## CoRh$_2$Ru$_2$ [Immm]
rMS-RPBEl results
remark: doubtful: it includes the strain energy of another functional's geometry
enthalpy of formation: 0.08 eV atom⁻¹

## rock-salt EuS, (100) surface plane, terminated by EuS over EuS
r²SCAN+rVV10 results
work function: 2.41 eV
lab value: EuS (cubic, Fm-3m): work function 3.3 eV